First-principles data

## Mo-Rh-Pt compound MoRhPt (I4mm, tetragonal)
PBEsol+DMFT results
Sommerfeld coefficient: 6.075 mJ/(mol K²)

## HfV2PtS8 (hafnium vanadium platinum sulfide) (C2/m, monoclinic)
PBEsol+DMFT results
Sommerfeld coefficient: 36.06 mJ/(mol K²)

## V3ReS6Se2 (Imm2), on the lattice of Ta3ReS6Se2
PBEsol+DMFT results
Sommerfeld coefficient: 35.02 mJ/(mol K²)

## La-Co-Ga compound LaCoGa3 (I4mm, tetragonal)
PBEsol+DMFT results
Sommerfeld coefficient: 13.485 mJ/(mol K²)

## Pt-Ni compound PtNi4 (I4/m, tetragonal), +0.8% isotropic strain within the (001) plane
PBEsol+DMFT results
Sommerfeld coefficient: 66.20 mJ/(mol K²)

## HfMoN2 (hafnium molybdenum nitride) (Pmma, orthorhombic)
PBEsol+DMFT results
Sommerfeld coefficient: 2.552 mJ/(mol K²)

## Ca-Zr-Ru compound CaZr2Ru2 (I4/mmm, tetragonal)
PBEsol+DMFT results
Sommerfeld coefficient: 7.170 mJ/(mol K²)

## Ti8CoZn3 (P4/mmm), +4.5% shear strain between [110] and [001]
PBEsol+DMFT results
Sommerfeld coefficient: 31.61 mJ/(mol K²)

## Y-Rh-Pt-Zn compound YRhPtZn (F-43m, cubic)
PBEsol+DMFT results
Sommerfeld coefficient: 6.584 mJ/(mol K²)

## Rh-Au compound Rh7Au2 (P-31m, trigonal)
PBEsol+DMFT results
Sommerfeld coefficient: 49.428 mJ/(mol K²)

## Pt-Ni-Cu-Al compound Pt2NiCuAl2 (R3m, rhombohedral), [1-100]–[11-20] shear strain: +4.5%
PBEsol+DMFT results
Sommerfeld coefficient: 10.980 mJ/(mol K²)

## Ir2Co5 (C2/m)
PBEsol+DMFT results
Sommerfeld coefficient: 61.432 mJ/(mol K²)

## LaCoGaSi (Cmcm)
PBEsol+DMFT results
Sommerfeld coefficient: 9.716 mJ/(mol K²)

## Fe-Zn compound FeZn2 (I41/amd, tetragonal)
PBEsol+DMFT results
Sommerfeld coefficient: 49.56 mJ/(mol K²)

## Sr2Cu2O5 (strontium copper oxide) (Pbam, orthorhombic), -3% uniaxial strain parallel to [001]
PBEsol+DMFT results
Sommerfeld coefficient: 1.269 mJ/(mol K²)

## YFe2P2 (yttrium iron phosphide) (I4/mmm, tetragonal), lattice fixed to that of YRu2P2
PBEsol+DMFT results
Sommerfeld coefficient: 15.285 mJ/(mol K²)

## Ti-W-Mo-Co compound TiWMoCo (Imm2, orthorhombic)
PBEsol+DMFT results
Sommerfeld coefficient: 15.332 mJ/(mol K²)

## Co-Ni-In compound CoNiIn2 (P4/mmm, tetragonal)
PBEsol+DMFT results
Sommerfeld coefficient: 14.956 mJ/(mol K²)

## NbS2 (niobium sulfide) (R-3m, rhombohedral), at 1.5 GPa
PBEsol+DMFT results
Sommerfeld coefficient: 4.875 mJ/(mol K²)
observed: NbS2 (2H, P63/mmc) at ambient pressure: Sommerfeld coefficient 18 mJ/(mol K²) (approximate value)

## Cu-Pt-Pd compound CuPt4Pd3 (Fmmm, orthorhombic)
PBEsol+DMFT results
Sommerfeld coefficient: 25.144 mJ/(mol K²)

## Ni2N (nickel nitride) (Pbcn, orthorhombic), lattice fixed to that of Mn2N
PBEsol+DMFT results
Sommerfeld coefficient: 9.675 mJ/(mol K²)

## Co2HfSi2 (cobalt hafnium silicide) (I4/mmm, tetragonal), [100]–[001] shear strain: +2.4%
PBEsol+DMFT results
Sommerfeld coefficient: 7.620 mJ/(mol K²)

## Ti8Co7Ir (I4/mmm)
PBEsol+DMFT results
Sommerfeld coefficient: 96.26 mJ/(mol K²)

## Ni2SeTe2 (P-1, triclinic), (001) slab, 5.0 Å slab
PBEsol+DMFT results
Sommerfeld coefficient: 12.180 mJ/(mol K²)